DFT results

Na2Zn(SO4)2·4H2O [P21/c] by r²SCAN -> electron Fröhlich parameter α_e 3.40, conduction-band polaron binding energy 190 meV, electron polaron effective mass 1.1 mₑ, hole polaron coupling constant (Froehlich alpha) 18.3, mean longitudinal optical phonon energy 53 meV